Calculated properties

Formula, Space group, System, Functional, Net magnetic moment [μB/atom]
cubic Co-Cu compound CoCu3, "Pm-3m, No. 221", spins parallel, r2SCAN meta-GGA, 0.43
monoclinic Co2PoO3Cl2, "P21/m, No. 11", -, r2SCAN+U+rVV10, 0.00